Computed values

Ca4Rh7Sn6 (Im-3m) | r²SCAN | ΔE_hull: 0.0 meV/atom | cohesive energy: 4.55 eV atom⁻¹ | DOS at the Fermi level: 0.34 per eV per atom | unenhanced Sommerfeld coefficient γ: 13.8 mJ/(mol K²) | mass per unit volume: 7.87 g/cc | formation enthalpy with spin-orbit coupling: -0.670 eV atom⁻¹
VTiAs2 (P-3m1, No. 164) | r²SCAN | ΔE_hull: 6 meV/atom | cohesive energy: 4.63 eV atom⁻¹ | DOS at the Fermi level: 0.53 per eV per atom | unenhanced Sommerfeld coefficient γ: 5.00 mJ/(mol K²) | mass per unit volume: 5.98 g/cc
AlZn2CaSi (I-4m2, No. 119) | r²SCAN | ΔE_hull: 75 meV/atom | cohesive energy: 2.96 eV atom⁻¹ | DOS at the Fermi level: 0.17 per eV per atom | unenhanced Sommerfeld coefficient γ: 2.00 mJ/(mol K²) | mass per unit volume: 4.14 g/cc
USc3Li4S8 (R-3m, No. 166) | r²SCAN | ΔE_hull: 31 meV/atom | cohesive energy: 4.90 eV atom⁻¹ | DOS at the Fermi level: 0.10 per eV per atom | unenhanced Sommerfeld coefficient γ: 3.8 mJ/(mol K²) | mass per unit volume: 3.63 g/cc | formation enthalpy with spin-orbit coupling: -1.929 eV atom⁻¹
PtNi2 (P-3m1, No. 164) | PBEsol+DMFT | γ: 38.49 mJ/(mol K²)
Ag2O5S (C2/m, No. 12) | r²SCAN | Cv (T = 50 K): 45.6 J/(mol K) | Cv (T = 100 K): 79.2 J/(mol K) | Cv (T = 200 K): 119.2 J/(mol K) | Cv (T = 298 K): 144.0 J/(mol K) | Cv (T = 600 K): 178.4 J/(mol K) | Cv (T = 1000 K): 191.2 J/(mol K)
Ga3PtZr2 (Fmmm, No. 69) | r²SCAN | ΔE_hull: 87 meV/atom | cohesive energy: 5.04 eV atom⁻¹ | DOS at the Fermi level: 0.39 per eV per atom | unenhanced Sommerfeld coefficient γ: 5.58 mJ/(mol K²) | mass per unit volume: 9.29 g/cc | formation enthalpy with spin-orbit coupling: -0.771 eV atom⁻¹
Ti4ScBa5O15 (Cm, No. 8) | r²SCAN | ΔE_hull: 19 meV/atom | cohesive energy: 6.37 eV atom⁻¹ | DOS at the Fermi level: 0.28 per eV per atom | unenhanced Sommerfeld coefficient γ: 16.2 mJ/(mol K²) | mass per unit volume: 5.80 g/cc
GaZnZr4 (P4/mcc, No. 124) | r²SCAN | ΔE_hull: 20 meV/atom | cohesive energy: 4.86 eV atom⁻¹ | DOS at the Fermi level: 0.99 per eV per atom | unenhanced Sommerfeld coefficient γ: 14.04 mJ/(mol K²) | mass per unit volume: 6.84 g/cc
CuCo5(11-20) (P-6m2, No. 187), t_film = 3.7 Å | PBEsol+DMFT | γ: 234.84 mJ/(mol K²)
Mg6YSr (Amm2, No. 38) | r²SCAN | ΔE_hull: 67 meV/atom | cohesive energy: 2.05 eV atom⁻¹ | DOS at the Fermi level: 0.72 per eV per atom | unenhanced Sommerfeld coefficient γ: 13.52 mJ/(mol K²) | mass per unit volume: 2.46 g/cc
Al2Ca3O6 (I4/mmm, No. 139), element: O | r2SCAN, harmonic | ω_upper/ω_lower of the lowest phonon gap (r2SCAN, 1 if none): 1 | zero-point vibrational energy (ZPVE) from the r2SCAN meta-GGA: 70.1 meV/atom | r2SCAN vibrational entropy at 298 K: 191 J/(mol K) | average vibrational frequency of O (r2SCAN): 427 cm^-1 | mean force constant of O (r2SCAN): 211 N/m | 1D u_rms(O) at 0 K (r2SCAN): 0.0577 Å [expt.: Al2Ca3O6 (Pa-3): standard entropy = 49.1 cal/(mol K) (298 K)]